Simulation summary

formula; symmetry; theory; average nearest-neighbor distance for germanium atoms [Å]; average nearest-neighbor distance for silicon atoms [Å]
Sn2Si3Ge2C; Pm; r2SCAN meta-GGA; 2.360; 2.088